Computed values

HSE06 with r2SCAN's spin-orbit shift predicts that a bilayer with tungsten disulfide on top of Bi$_{2}$Te$_{2}$S has a calculated bandgap of WS$_{2}$ of 2.04 eV.